Simulation summary

Task: estimate the DFT (r2SCAN) result for ZrGeO4 (101) (I4_1/amd) (outermost layer Zr, subsurface 2 O).
Answer: outward relaxation of surface Zr atoms relative to the slab center -0.39 Å

Task: estimate the r2SCAN+U result for SrV4O9 (001) (P4/n) (outermost layer Sr, subsurface 4 O and 4 V).
Answer: outward relaxation of surface Sr atoms relative to the slab center -0.35 Å

Task: estimate the DFT (r2SCAN) result for Mg2RhZn (110) (Cmcm) (outermost layer half a layer of Zn, subsurface Mg).
Answer: outward relaxation of surface Zn atoms relative to the slab center -0.17 Å

Q: What does DFT (r2SCAN) give for the (112) surface of YPt2Ge2 (P4/nmm) (ending in PtGe over Y2Pt2Ge2)?
A: The outward relaxation of surface Ge atoms relative to the slab center is 0.00 Å and the outward relaxation of surface Pt atoms relative to the slab center is -0.39 Å.

Q: What does DFT (r2SCAN) give for the (100) surface of SrCaSn (Pnma) (ending in Sr over Ca)?
A: The outward relaxation of surface Sr atoms relative to the slab center is -0.33 Å.

Task: estimate the r2SCAN+U result for Cr2Te4O11 (100) (P2_1/c) (outermost layer O, subsurface Te, O and O).
Answer: outward relaxation of surface O atoms relative to the slab center 0.07 Å

Q: What does r2SCAN+rVV10 give for Ge2SiS4 (110) (P2_1/c) (outermost layer GeS, subsurface S)?
A: The outward relaxation of surface S atoms relative to the slab center is -0.02 Å and the outward relaxation of surface Ge atoms relative to the slab center is -0.09 Å.

Q: What does DFT (r2SCAN) give for SrRh2Ge2 (101) (I4/mmm) (outermost layer Ge, subsurface Rh)?
A: The outward relaxation of surface Ge atoms relative to the slab center is 0.04 Å.

Q: What does DFT (r2SCAN) give for Zr4GaN2 (130) (Cmcm) (outermost layer Ga, subsurface Zr)?
A: The outward relaxation of surface Ga atoms relative to the slab center is 0.21 Å.

Q: What does r2SCAN+rVV10 give for Sc4SbTe4 (31-2) (C2/m) (outermost layer Sc4SbTe4, subsurface Sc4SbTe4)?
A: The outward relaxation of surface Sc atoms relative to the slab center is -0.20 Å and the outward relaxation of surface Sb atoms relative to the slab center is 0.16 Å.

Q: What does DFT (r2SCAN) give for fluorite HfO2 (211) (outermost layer O (out of HfO2), subsurface HfO (out of HfO2) and HfO2)?
A: The outward relaxation of surface O atoms relative to the slab center is -0.07 Å.

Task: estimate the DFT (r2SCAN) result for Na (100) (Im-3m) (outermost layer Na, subsurface Na).
Answer: outward relaxation of surface Na atoms relative to the slab center 0.00 Å

Task: estimate the DFT (r2SCAN) result for the (110) surface of YbC2 (I4/mmm) (ending in YbC2 over YbC2).
Answer: outward relaxation of surface C atoms relative to the slab center 0.07 Å and outward relaxation of surface Yb atoms relative to the slab center -0.11 Å

Task: estimate the DFT (r2SCAN) result for the (0001) surface of Sr3V2O8 (R-3m) (ending in Sr over 3 O).
Answer: outward relaxation of surface Sr atoms relative to the slab center -0.19 Å

Q: What does DFT (r2SCAN) give for trigonal LaF3 (0001) (outermost layer 3 F, subsurface F)?
A: The outward relaxation of surface F atoms relative to the slab center is -0.07 Å.

Q: What does r2SCAN+U give for Tutton's salt K2Fe(SO4)2·6H2O (010) (outermost layer O, subsurface H)?
A: The outward relaxation of surface O atoms relative to the slab center is -0.14 Å.

Task: estimate the r2SCAN+U+rVV10 result for MnInF3 (100) (P-1) (outermost layer In, subsurface F).
Answer: outward relaxation of surface In atoms relative to the slab center 0.16 Å

Q: What does DFT (r2SCAN) give for Ga4TiO8 (71-1) (C2/m) (outermost layer Ga4TiO8, subsurface Ga4TiO8)?
A: The outward relaxation of surface Ti atoms relative to the slab center is -0.34 Å.

Q: What does DFT (r2SCAN) give for BiNbO4 (11-1) (C2/c) (outermost layer O (out of BiO), subsurface Bi (out of BiO) and O)?
A: The outward relaxation of surface O atoms relative to the slab center is -0.10 Å.

Q: What does DFT (r2SCAN) give for BaNd2PtO5 (101) (P4/mbm) (outermost layer Nd, subsurface 2 O)?
A: The outward relaxation of surface Nd atoms relative to the slab center is -0.25 Å.

Q: What does r2SCAN+rVV10 give for InAsSe3 (010) (Cmc2_1) (outermost layer Se, subsurface Se and As)?
A: The outward relaxation of surface Se atoms relative to the slab center is -0.01 Å.

Task: estimate the DFT (r2SCAN) result for FeRuO4 (10-1) (P2_1/c) (outermost layer 2 O, subsurface FeRu).
Answer: outward relaxation of surface O atoms relative to the slab center 0.07 Å

Q: What does DFT (r2SCAN) give for Sc5Ir4Si10 (100) (P4/mbm) (outermost layer half a layer of ScSi2, subsurface Ir)?
A: The outward relaxation of surface Si atoms relative to the slab center is -0.06 Å and the outward relaxation of surface Sc atoms relative to the slab center is -0.26 Å.

Q: What does DFT (r2SCAN) give for GdZnTl (10-12) (P6_3/mmc) (outermost layer ZnTl, subsurface 2 Gd)?
A: The outward relaxation of surface Tl atoms relative to the slab center is -0.06 Å and the outward relaxation of surface Zn atoms relative to the slab center is -0.34 Å.